When SrRuB (P4/nmm) is calculated with r2SCAN+rVV10, the energy above hull is 4 meV/atom, the cohesive energy is 5.29 eV/atom, the states at Fermi level is 0.58 per eV per atom, the unenhanced Sommerfeld coefficient is 4.11 mJ/(mol K²) and the density is 4.69 g/cm³. When Sc$_{2}$MnFe$_{2}$ (Pmmn, No. 59) is calculated with r2SCAN meta-GGA, the energy above hull is 162 meV/atom, the cohesive energy is 4.10 eV/atom, the states at Fermi level is 0.72 per eV per atom, the unenhanced Sommerfeld coefficient is 8.50 mJ/(mol K²) and the density is 5.08 g/cm³. When Ca$_{5}$In$_{2}$Ga$_{2}$ (Cmce, No. 64) is calculated with r2SCAN meta-GGA, the energy above hull is 95 meV/atom, the cohesive energy is 2.75 eV/atom, the states at Fermi level is 0.52 per eV per atom, the unenhanced Sommerfeld coefficient is 10.98 mJ/(mol K²) and the density is 3.57 g/cm³. When Mg2NiRuGe2 (Ibam) is calculated with r2SCAN meta-GGA, the energy above hull is 8 meV/atom, the cohesive energy is 4.05 eV/atom, the states at Fermi level is 0.38 per eV per atom, the unenhanced Sommerfeld coefficient is 5.46 mJ/(mol K²) and the density is 5.96 g/cm³. We ran r2SCAN meta-GGA on Hf$_{5}$O$_{2}$ (C2/c, No. 15) and found that its energy above hull is 24 meV/atom, its cohesive energy is 7.00 eV/atom, its states at Fermi level is 0.26 per eV per atom, its unenhanced Sommerfeld coefficient is 4.27 mJ/(mol K²), its density is 13.42 g/cm³ and its formation energy with spin-orbit coupling is -1.639 eV/atom. When SrBiAs (P2$_{1}$/m, No. 11) is calculated with r2SCAN+rVV10, the energy above hull is 39 meV/atom, the cohesive energy is 3.34 eV/atom, the states at Fermi level is 0.35 per eV per atom, the unenhanced Sommerfeld coefficient is 2.49 mJ/(mol K²), the density is 6.83 g/cm³ and the formation energy with spin-orbit coupling is -0.831 eV/atom. We ran r2SCAN meta-GGA on YZn$_{2}$Si$_{2}$ (I4/mmm, No. 139) and found that its energy above hull is 95 meV/atom, its cohesive energy is 3.64 eV/atom, its states at Fermi level is 0.32 per eV per atom, its unenhanced Sommerfeld coefficient is 3.75 mJ/(mol K²) and its density is 5.29 g/cm³. When LaY$_{6}$Pd$_{3}$ (Cmc2$_{1}$, No. 36) is calculated with r2SCAN meta-GGA, the energy above hull is 53 meV/atom, the cohesive energy is 4.61 eV/atom, the states at Fermi level is 0.76 per eV per atom, the unenhanced Sommerfeld coefficient is 17.9 mJ/(mol K²) and the density is 5.94 g/cm³. When V2RhIr5 (Amm2) is calculated with r2SCAN meta-GGA, the energy above hull is 0.0 meV/atom, the cohesive energy is 6.84 eV/atom, the states at Fermi level is 0.38 per eV per atom, the unenhanced Sommerfeld coefficient is 7.12 mJ/(mol K²), the density is 17.64 g/cm³ and the formation energy with spin-orbit coupling is -0.537 eV/atom. We ran r2SCAN meta-GGA on Mg$_{2}$Cu$_{3}$Si (R$\bar{3}$m, No. 166) and found that its energy above hull is 19 meV/atom, its cohesive energy is 3.52 eV/atom, its states at Fermi level is 0.24 per eV per atom, its unenhanced Sommerfeld coefficient is 3.36 mJ/(mol K²) and its density is 5.30 g/cm³. When LaRhIr$_{2}$B (P4/mmm, No. 123) is calculated with r2SCAN meta-GGA, the energy above hull is 101 meV/atom, the cohesive energy is 6.57 eV/atom, the states at Fermi level is 0.68 per eV per atom, the unenhanced Sommerfeld coefficient is 8.05 mJ/(mol K²), the density is 13.49 g/cm³ and the formation energy with spin-orbit coupling is -0.586 eV/atom. We ran r2SCAN meta-GGA on La$_{6}$AgIn$_{2}$ (P$\bar{6}$2m, No. 189) and found that its energy above hull is 42 meV/atom, its cohesive energy is 3.83 eV/atom, its states at Fermi level is 1.02 per eV per atom, its unenhanced Sommerfeld coefficient is 21.60 mJ/(mol K²) and its density is 6.59 g/cm³. We ran r2SCAN meta-GGA on Ba$_{2}$Mg$_{4}$Zn$_{3}$In (P$\bar{4}$m2, No. 115) and found that its energy above hull is 92 meV/atom, its cohesive energy is 1.93 eV/atom, its states at Fermi level is 0.53 per eV per atom, its unenhanced Sommerfeld coefficient is 12.5 mJ/(mol K²) and its density is 4.16 g/cm³. We ran r2SCAN meta-GGA on Zr2SiAsS2 (P-4m2) and found that its energy above hull is 68 meV/atom, its cohesive energy is 5.46 eV/atom, its states at Fermi level is 0.31 per eV per atom, its unenhanced Sommerfeld coefficient is 4.32 mJ/(mol K²) and its density is 5.49 g/cm³. When Ru6ZnAl5 (Immm) is calculated with r2SCAN meta-GGA, the energy above hull is 46 meV/atom, the cohesive energy is 5.33 eV/atom, the states at Fermi level is 0.87 per eV per atom, the unenhanced Sommerfeld coefficient is 24.6 mJ/(mol K²) and the density is 8.41 g/cm³. We ran r2SCAN meta-GGA on Ba2Pt2Ag (Immm) and found that its energy above hull is 28 meV/atom, its cohesive energy is 4.35 eV/atom, its states at Fermi level is 0.32 per eV per atom, its unenhanced Sommerfeld coefficient is 3.80 mJ/(mol K²), its density is 9.74 g/cm³ and its formation energy with spin-orbit coupling is -0.655 eV/atom. When LaCo2Sb2 (I4/mmm) is calculated with r2SCAN meta-GGA, the energy above hull is 160 meV/atom, the cohesive energy is 4.19 eV/atom, the states at Fermi level is 0.42 per eV per atom, the unenhanced Sommerfeld coefficient is 4.90 mJ/(mol K²), the density is 8.08 g/cm³ and the formation energy with spin-orbit coupling is -0.490 eV/atom. We ran r2SCAN meta-GGA on Ca$_{4}$GeAs (P4/mmm, No. 123) and found that its energy above hull is 21 meV/atom, its cohesive energy is 3.44 eV/atom, its states at Fermi level is 0.43 per eV per atom, its unenhanced Sommerfeld coefficient is 6.06 mJ/(mol K²) and its density is 2.90 g/cm³. When BaEu2VO5 (Immm) is calculated with r2SCAN+U, the energy above hull is 0.0 meV/atom, the states at Fermi level is 0.83 per eV per atom, the unenhanced Sommerfeld coefficient is 17.64 mJ/(mol K²) and the density is 7.28 g/cm³. We ran r2SCAN meta-GGA on Nb$_{2}$PdCu (P4/mmm, No. 123) and found that its energy above hull is 69 meV/atom, its cohesive energy is 5.33 eV/atom, its states at Fermi level is 0.65 per eV per atom, its unenhanced Sommerfeld coefficient is 6.08 mJ/(mol K²) and its density is 9.55 g/cm³. When BaPd2Ga2 (I4/mmm) is calculated with r2SCAN meta-GGA, the energy above hull is 35 meV/atom, the cohesive energy is 3.89 eV/atom, the states at Fermi level is 0.52 per eV per atom, the unenhanced Sommerfeld coefficient is 6.15 mJ/(mol K²) and the density is 7.35 g/cm³. We ran r2SCAN meta-GGA on Ba2MgAu6Si (R-3m) and found that its energy above hull is 85 meV/atom, its cohesive energy is 3.69 eV/atom, its states at Fermi level is 0.38 per eV per atom, its unenhanced Sommerfeld coefficient is 8.9 mJ/(mol K²), its density is 10.24 g/cm³ and its formation energy with spin-orbit coupling is -0.590 eV/atom. We ran r2SCAN meta-GGA on NiAu2Zn (P4/mmm) and found that its energy above hull is 21 meV/atom, its cohesive energy is 3.36 eV/atom, its states at Fermi level is 0.26 per eV per atom, its unenhanced Sommerfeld coefficient is 2.44 mJ/(mol K²), its density is 14.67 g/cm³ and its formation energy with spin-orbit coupling is -0.140 eV/atom. We ran r2SCAN meta-GGA on PdCu$_{4}$Ag (Cmmm, No. 65) and found that its energy above hull is 58 meV/atom, its cohesive energy is 3.77 eV/atom, its states at Fermi level is 0.28 per eV per atom, its unenhanced Sommerfeld coefficient is 3.90 mJ/(mol K²) and its density is 9.97 g/cm³. When Sc5SiTe5 (C2/m) is calculated with r2SCAN+rVV10, the energy above hull is 33 meV/atom, the cohesive energy is 4.80 eV/atom, the states at Fermi level is 0.27 per eV per atom, the unenhanced Sommerfeld coefficient is 6.9 mJ/(mol K²), the density is 5.14 g/cm³ and the formation energy with spin-orbit coupling is -1.306 eV/atom. When Ba$_{6}$AsP$_{2}$O (P2$_{1}$/c, No. 14) is calculated with r2SCAN+rVV10, the energy above hull is 111 meV/atom, the cohesive energy is 4.08 eV/atom, the states at Fermi level is 0.31 per eV per atom, the unenhanced Sommerfeld coefficient is 7.2 mJ/(mol K²) and the density is 4.79 g/cm³. When La$_{8}$Ge$_{3}$AsTe$_{4}$ (R$\bar{3}$m, No. 166) is calculated with r2SCAN+rVV10, the energy above hull is 0.0 meV/atom, the cohesive energy is 5.31 eV/atom, the states at Fermi level is 0.20 per eV per atom, the unenhanced Sommerfeld coefficient is 7.5 mJ/(mol K²), the density is 6.16 g/cm³ and the formation energy with spin-orbit coupling is -1.611 eV/atom. We ran r2SCAN meta-GGA on Fe$_{3}$Pd$_{12}$Au (P4/mmm, No. 123) and found that its energy above hull is 7 meV/atom, its cohesive energy is 4.31 eV/atom, its states at Fermi level is 0.65 per eV per atom, its unenhanced Sommerfeld coefficient is 24.5 mJ/(mol K²), its density is 11.61 g/cm³ and its formation energy with spin-orbit coupling is -0.141 eV/atom. When Nb$_{10}$Ga$_{6}$C (P$\bar{3}$1m, No. 162) is calculated with r2SCAN meta-GGA, the energy above hull is 0.0 meV/atom, the cohesive energy is 5.73 eV/atom, the states at Fermi level is 0.61 per eV per atom, the unenhanced Sommerfeld coefficient is 24.5 mJ/(mol K²) and the density is 8.25 g/cm³. We ran r2SCAN meta-GGA on MnPdAuAl (F$\bar{4}$3m, No. 216) and found that its energy above hull is 87 meV/atom, its cohesive energy is 4.13 eV/atom, its states at Fermi level is 0.36 per eV per atom, its unenhanced Sommerfeld coefficient is 3.40 mJ/(mol K²), its density is 10.45 g/cm³ and its formation energy with spin-orbit coupling is -0.561 eV/atom. We ran r2SCAN meta-GGA on CoRuIr$_{3}$ (C2/m, No. 12) and found that its energy above hull is 36 meV/atom, its cohesive energy is 6.48 eV/atom, its states at Fermi level is 0.87 per eV per atom, its unenhanced Sommerfeld coefficient is 10.30 mJ/(mol K²), its density is 18.12 g/cm³ and its formation energy with spin-orbit coupling is -0.002 eV/atom. We ran r2SCAN meta-GGA on CaLaCu$_{2}$ (P6$_{3}$/mmc, No. 194) and found that its energy above hull is 55 meV/atom, its cohesive energy is 3.54 eV/atom, its states at Fermi level is 0.90 per eV per atom, its unenhanced Sommerfeld coefficient is 8.44 mJ/(mol K²) and its density is 5.41 g/cm³.